DFT results

At the PET-OMAD-S (machine-learned potential) level, Ru<sub>2</sub>IrNiSi<sub>8</sub> (space group R3m) shows a cell volume (hexagonal axes, Z = 3) of 519.7 Å³.
According to SevenNet-l3i5 (machine-learned potential), CsRbFCl (space group P4mm) has a cell volume (Z = 1) of 142.4 Å³.
At the BEEF-vdW level, Ni<sub>2</sub>HfGa (space group Fm-3m) shows a cell volume (Z = 4) of 228.0 Å³.
At the r²SCAN+rVV10 level, Rb2UTe4 (space group I4/mmm) shows a cell volume (14 atoms) of 618.8 Å³.
According to PET-OMAD-S (machine-learned potential), HfNb (space group Cmmm) has a cell volume of 76.91 Å³, a number of formula units Z of 2 and a volume per atom of 19.23 Å³.
According to PET-OMat-S (machine-learned potential), CoMn<sub>2</sub>S<sub>4</sub> (space group C2/m) (remark: not the ground state) has a cell volume of 196.5 Å³ and a number of atoms in the cell of 14.
At the PBE level, CeNi<sub>2</sub>Al<sub>3</sub> (space group P6/mmm) shows a cell volume of 98.04 Å³, a number of formula units Z of 1 and a volume per atom of 16.34 Å³.
At the r²SCAN+rVV10 level, Ba<sub>3</sub>Si<sub>4</sub> (space group Immm) shows a cell volume (14 atoms) of 394.0 Å³ and a volume per atom of 28.14 Å³.